Computed values

r²SCAN gives La8PdCu2 in C2/m, #12 a La 5d PDOS at EF (states/eV/La atom) of 0.88, a La 4f PDOS at EF (states/eV/La atom) of 0.10, a Pd 4d PDOS at EF (states/eV/Pd atom) of 0.18 and a Cu 3d PDOS at EF (states/eV/Cu atom) of 0.087.

r2SCAN+U gives BaV10O15 in Cmce, #64 a main component Vzz of the EFG tensor at Ba of -5.89 ×10²¹ V/m², a η of the EFG at Ba of 0.04, an abs(CQ) for Ba of 33.6 MHz and a highest-frequency Ba NQR line of 16.8 MHz.

r²SCAN predicts that SrIr3P2 in C2/m, #12 has a ⟨q_Bader⟩(Sr) of 1.37 e, a ⟨q_Bader⟩(Ir) of -0.35 e and a ⟨q_Bader⟩(P) of -0.15 e.

HSE06+D3 gives NaCl-type HgPo a density of 11.96 g/cc. In the lab, it shows a density of 11.1 g/cm³ (halite type).

r²SCAN gives Y7RhS5 in Cmcm, #63 a resistivity × MFP, worst axis of 77.9 ×10⁻¹⁶ Ω m².

r²SCAN gives FeRh5 in Cmmm, #65 a shear modulus μ of 134 GPa, a Young's modulus of 341 GPa, a Poisson's ratio σ of 0.28, a density of 11.7 g/cc, a bulk modulus B of 255 GPa and a universal anisotropy of 0.51.

optB86b-vdW predicts that B1 BaTe has a lattice parameter a of 6.988 Å. When BaTe (Fm-3m) is measured, a = 6.99 Å (rock-salt, 298 K).

OFR2 gives CoPd5 in C2/m, #12 a density of states N(E) averaged over approximately EF ± 0.2 eV of 1.121 states/eV per atom, a near-EF spin polarization of -46.82 % and a maximum atom-resolved spin moment of 2.181 μ_B.

HSE06 + spin-orbit coupling predicts that holes in cubic BaBiO3 in Fm-3m, #225 has a maximum power factor per unit relaxation time (PF/τ) at room temperature of 41 ×10¹⁰ W/(m K² s), a maximum power factor per unit relaxation time (PF/τ) at 600 K of 70 ×10¹⁰ W/(m K² s) and a maximum power factor per unit relaxation time (PF/τ) at 900 K of 90 ×10¹⁰ W/(m K² s).

PBEsol+DMFT gives LiZrCoSi in P42/mmc, #131 a largest long-lived d-shell local moment in the paramagnetic state of 0.309 μ_B, a largest equal-time local magnetic moment of any d shell of 1.418 μ_B and a quasiparticle mass enhancement of 1.513.

r2SCAN+U predicts that La2MnRhO6 in C2/m has a calculated energy gap of 0.42 eV.

r2SCAN+rVV10 gives K2Sn2Se5 in C2/c, #15 a volume per atom of 29.6 Å³/atom.

r2SCAN+rVV10 gives Rb3K2TlBr6 in C2/m, #12 a shear modulus μ of 7.8 GPa, a Young's modulus of 20.4 GPa, a Poisson's ratio σ of 0.30, a density of 3.74 g/cc, a bulk modulus B of 17.3 GPa and a universal anisotropy of 4.2.

r²SCAN predicts that Mn2MoGa in P4/mmm, #123 has a Js of 1.11 T and a spin polarization at the Fermi level of 42 %.

GGA-PBEsol gives Ba2NBr in R-3m, #166 (remark: without LO-TO splitting) a highest optical phonon frequency at Γ of 348 cm⁻¹.

GGA-PBEsol gives LuFe2CoC in P4/mmm, #123 (fixed ScFe2CoC cell) a C13 of 138.1 GPa, a C33 of 429.4 GPa, a C44 of 123.0 GPa, a maximum atom-resolved spin moment of 0.144 μ_B, a Poisson's ratio (Hill) of 0.268 and a longitudinal sound velocity vl (polycrystalline) of 6.347 km/s.

r²SCAN gives Hf4O in Cmce, #64 a Hf 5d PDOS per atom integrated over occupied states of 2.9, a hafnium 5d band centre (filled states only, Fermi level at zero) of -1.82 eV, an O 2p PDOS per atom integrated over occupied states of 4.8 and an oxygen 2p band centre (filled states only, Fermi level at zero) of -7.58 eV.

r2SCAN+rVV10 gives Cs2SbCl4F2 in P-1, #2 a volume per atom of 27.5 Å³/atom.

HSE gives TiAuTl2 in P4/mmm, #123 a calculated energy gap of 0.00 eV.

r2SCAN+rVV10 gives a fcc Pd(111)/orthorhombic ScAlO3(110) stack, fit 3 a minimum atom–atom distance between film and substrate of 2.01 Å and an interface dipole potential of 0.433 eV.

r2SCAN+D3(BJ) gives LuInS3 in Cmc21, #36 a directionally averaged hole effective mass (harmonic mean) of 0.597 m_e.

r²SCAN gives ZrZnAl in P63/mmc a volume per atom of 17.4 Å³/atom.

HSE predicts that MgInMoF6 in P-31c, #163 has a calculated energy gap of 4.00 eV.

r2SCAN+rVV10 predicts that RbPb3Cl7 in C2/m, #12 has a VBM-referenced center of mass of the occupied Cl 3p partial DOS of -1.75 eV.

PET-OMAD-S (machine-learned potential) gives TaW3 in Immm, #71 (ε_biax = +2% in the (001) plane) a frequency of the lowest Γ-point optical mode (negative values denote imaginary frequencies) of 144.0 cm⁻¹.

PBEsol+SOC predicts that 4H-SiC has a calculated energy gap of 2.11 eV. Experimentally, it has a band gap of 3.1 eV (4H, 298 K).

HSE gives the Ga-Ga pair (Ga_Ti–Ga_Ti) in rutile TiO2 (remark: sensitive to the host's soft mode; Ga_Ti–Ga_Ti can rearrange into a lower defect) a binding energy of the complex (> 0 is attractive) for Ga_Ti⁰ + Ga_Ti⁰ → (Ga_Ti–Ga_Ti)⁰ of 0.29 eV and a binding energy of the complex (> 0 is attractive) for Ga_Ti⁻ + Ga_Ti⁻ → (Ga_Ti–Ga_Ti)²⁻ of 0.14 eV.

r²SCAN gives ZrZnGa in P63/mmc a resistivity × MFP, worst axis of 27.2 ×10⁻¹⁶ Ω m².

GFN1-xTB (tight binding) gives ZnGa2O4 spinel (uniaxial strain ∥ [110]: -1.5%) a volume per atom of 11.6 Å³/atom.

r2SCAN+rVV10 gives Sr3GeO in Imma, #74 a ⟨q_Bader⟩(Sr) of 1.34 e, a ⟨q_Bader⟩(Ge) of -2.46 e and a ⟨q_Bader⟩(O) of -1.55 e.

HSE gives Cs2NaAlH6 in Fm-3m a calculated energy gap of 3.16 eV.

GGA-PBEsol gives Cu2CdGeSe2Te2 in Fmm2, #42 (uniaxial strain ∥ [100]: -0.8%) a density of states N(E) averaged over approximately EF ± 0.2 eV of 0.064 states/eV per atom, a strain energy Es of 0.318 meV atom⁻¹ and a σ (uniaxial, tension positive) of -0.487 GPa.